crystal & space group & functional & result \\
\hline
cubic Zn$_{3}$PtBa & Pm$\bar{3}$m, No. 221 & r²SCAN & total DOS at the Fermi energy calculated with SOC 0.37 per eV per atom \\
rhombohedral BaTl$_{2}$Se$_{2}$ & R$\bar{3}$m, No. 166 & r2SCAN+rVV10 & mean atomic volume 33 A^3/atom \\